DFT results

## TiMnIrZn [No. 216]
DFT-r2SCAN results
volume-normalized absorption cross section of a small nanosphere in water (400–700 nm): 9.5 μm²/μm³
volume-normalized absorption cross section of a small nanosphere in water (700–1350 nm): 4.7 μm²/μm³

## NiCoCl4 [No. 10]
r²SCAN+U+rVV10 shifted to the HSE06 gap results
refractive index along c* at a wavelength of 589 nm: 1.89
refractive index at 589 nm for light polarized along a: 1.96
n_b(589 nm): 1.96

## SrPtAl3 [No. 62]
DFT-r2SCAN results
absorptive part of the interband relative permittivity at 0.5 eV: 37
absorptive part of the interband relative permittivity at 0.75 eV: 46
absorptive part of the interband relative permittivity at 1 eV: 34
absorptive part of the interband relative permittivity at 1.25 eV: 26
absorptive part of the interband relative permittivity at 1.5 eV: 20
absorptive part of the interband relative permittivity at 2 eV: 16

## amorphous C (ρ = 3.464 g/cm³)
r²SCAN+rVV10 results
remark: a learned potential made the glass; the glass is under strong stress
phonon heat capacity C_v(500 K) in the harmonic approximation: 1.15 J/(g K)
phonon heat capacity C_v(600 K) in the harmonic approximation: 1.35 J/(g K)